Calculated properties

Within DFT-r2SCAN, Ca2ScNbO6 in R3 is found to have a cell volume (hexagonal axes, 30 atoms) of 373.8 Å³ and a volume per atom of 12.46 Å³.
YNiHgSi2 in I-4m2 was studied in MACE-MPA-0 (machine-learned potential), where its cell volume equals 176.6 Å³, its number of atoms in the cell equals 10 and its volume per atom equals 17.66 Å³.
Within PBE+D3(BJ), Bi2Te3-type diindium tritelluride is found to have a cell volume (hexagonal axes, 15 atoms) of 449.4 Å³.
Within DFT-HSE06, Nb5Ge3 in I4/mcm is found to have a cell volume (Z = 4) of 526.4 Å³ and a volume per atom of 16.45 Å³.
In3BN4 in P3m1 was studied in DFT-PBEsol, where its cell volume (Z = 1) equals 105.2 Å³.
Rb2KVF7 in P4/mbm was studied in PBE+U, where its cell volume equals 405.7 Å³ and its number of formula units Z equals 2.
AgKH2 in R3m was studied in MACE-MPA-0+D3(BJ) (machine-learned potential), where its cell volume (hexagonal axes, Z = 3) equals 170.0 Å³ and its volume per atom equals 14.17 Å³.
Within DFT-r2SCAN, CoAlO3 in P2_1/c is found to have a cell volume of 169.6 Å³ and a number of atoms in the cell of 20.
Within DFT-PBE, MgOsSi in P4/nmm is found to have a cell volume (Z = 2) of 102.3 Å³ and a volume per atom of 17.05 Å³.
Within r2SCAN+rVV10, AgMgBeAlTe4 in I-4 is found to have a cell volume (Z = 2) of 459.8 Å³ and a volume per atom of 28.74 Å³.
Mg4Au5Sn in P4/mmm was studied in DFT-r2SCAN, where its cell volume (10 atoms) equals 183.2 Å³.
BaSn3O4 in P-62c was studied in WC, where its cell volume (Z = 2) equals 302.3 Å³ and its volume per atom equals 18.89 Å³.
Within vdW-DF-C09, barium metatantalate in C2/m is found to have a cell volume (Z = 2) of 277.5 Å³.
ordered PbTe0.5S0.5 in P4/mmm was studied in DFT-PBE, where its cell volume equals 125.9 Å³ and its number of atoms in the cell equals 4.
Within PET-OMat-S (machine-learned potential), ScRuC2 in P4/nmm is found to have a cell volume (8 atoms) of 93.97 Å³.
Within DFT-PBEsol, B2 ScCd is found to have a cell volume (Z = 1) of 42.37 Å³.
Within DFT-r2SCAN, Ba2PtO4 in Cmmm is found to have a cell volume of 273.6 Å³ and a number of formula units Z of 2.
Within DFT-PBEsol, elemental tin in I4/mmm is found to have a cell volume of 295.8 Å³ and a number of atoms in the cell of 8.
Within AM05, sodium niobium oxide in Amm2 is found to have a cell volume of 124.5 Å³ and a number of formula units Z of 2.
Ag2In2SeS3 in C2 was studied in r2SCAN+rVV10, where its cell volume equals 400.0 Å³ and its number of formula units Z equals 2.
K5HF4 in R-3m was studied in DFT-PBEsol, where its cell volume (hexagonal axes) equals 576.2 Å³ and its number of formula units Z equals 3.
Within MACE-MPA-0 (machine-learned potential), MnFe3Te4 in P-43m (remark: not the ground state) is found to have a cell volume of 196.8 Å³, a number of formula units Z of 1 and a volume per atom of 24.60 Å³.
Lu7InO12 in Pm was studied in SevenNet-0 (machine-learned potential), where its cell volume (20 atoms) equals 240.5 Å³.
Within SevenNet-l3i5 (machine-learned potential), SrRuPb2O6 in R-3 is found to have a cell volume (hexagonal axes, 30 atoms) of 466.0 Å³.